cubic CoBaKF6 (F-43m) by r2SCAN+U, for one domain at 0 K -> absolute c-axis piezoelectric strain coefficient d33 0.0 pC/N